Computed values

Crystal	Symmetry	System	Functional	Result
triclinic C1 Ge4 Si1 Sn4	P1	-0.5% equibiaxial strain in (001)	r2SCAN meta-GGA	longest distance from Ge to its first shell of neighbours 2.664 Å; strain normal to the (001) plane 0.320 %
monoclinic Ge2 Se3 Sn2 Te1	Pm	+1.5% uniaxial deformation along [010]	r²SCAN+rVV10	longest distance from Ge to its first shell of neighbours 2.785 Å; mean transverse strain -0.619 %